DFT results

Crystal & Symmetry & Functional & Cell volume [Å³] & Number of atoms in the cell \\
\hline
Co$_3$MoW$_2$ & Pmm2 & DFT-r2SCAN & 77.84 & 6 \\